First-principles data

With HSE06 hybrid DFT, we obtain for Pd_{Sn} in ζ′-SnAu5 (1-in-4 replacement) (remark: doubtful: it includes the strain energy of another functional's geometry) an energy of substitution of 0.09 eV.

With DFT (PBEsol), we obtain for BaSO4 in No. 62 a formation energy from the elements of -2.35 eV/atom. When BaSO4 (Pnma) is measured, the formation enthalpy is -1465 kJ/mol, or -2.531 eV/atom (298.15 K).

With r2SCAN meta-GGA, we obtain for Pd5BH4 in No. 87 a total magnetic moment per atom of 0.00 Bohr magnetons per atom.

Calculations on InY2SbO7 in No. 74 with r2SCAN meta-GGA yield a square root of the per-axis mean-square displacement (MSD) of Y at 298 K of 0.080 Å, a square root of the per-axis mean-square displacement (MSD) of In at 298 K of 0.060 Å, a square root of the per-axis mean-square displacement (MSD) of Sb at 298 K of 0.051 Å and a square root of the per-axis mean-square displacement (MSD) of O at 298 K of 0.080 Å.